* cubic PRhTe [P213, cubic]: r²SCAN per-axis rms displacement of Rh atoms from equilibrium at 298 K 0.056 angstrom, per-axis rms displacement of P atoms from equilibrium at 298 K 0.063 angstrom, per-axis rms displacement of Te atoms from equilibrium at 298 K 0.058 angstrom